GdIrSi3 in I4mm by DFT-r2SCAN (remark: metallic, and in good metals electrons carry most of the heat) → B/G 2.02, v$_l$ 5.21 km s⁻¹, shear-wave speed c$_s$ 2.85 km s⁻¹, Debye velocity 3.17 km s⁻¹, Debye temperature 366 K, κ$_L$,min 0.91 W/m·K
Gd2Ni12As7 in P-6 by DFT-r2SCAN (remark: metallic, and in good metals electrons carry most of the heat) → B/G 2.98, v$_l$ 5.05 km s⁻¹, shear-wave speed c$_s$ 2.43 km s⁻¹, Debye velocity 2.73 km s⁻¹, Debye temperature 341 K, κ$_L$,min 0.97 W/m·K